formula; symmetry; case; method; V/N [Å³/atom]
In2Mg2S5; P-3m1; -; optB86b-vdW; 22.4
AuLaSe2SrTe; Cmcm; -; r2SCAN+rVV10; 29.3
V10MnCuSi4; I-42m; at 20 GPa; DFT (PBEsol); 11.4
KNaS; P4/nmm; -; r2SCAN+D3(BJ)-ATM; 25.2
CuIn2Al2F15; P21/c; -; r2SCAN+rVV10; 11.9
K5Ti2S6; C2/c; -; r2SCAN+rVV10; 30.1
Cd2N4SiSn; I-4; -; PET-OMAD-S (machine-learned potential); 13.5
CdGa2Sc3; P4/mmm; -; GAM; 20.2
Nb2Pd3Pt; Pmm2; -; SCAN+rVV10; 15.3
Hg2S6SeTeZn6; Imm2; (001) plane strained biaxially by -1.6%; DFT (PBEsol); 21.8
Cu3Pt2; R-3m; -; MEAM (force field); 13.5
Ca3Mn2O5; Immm; -; DFT (PBEsol); 12.0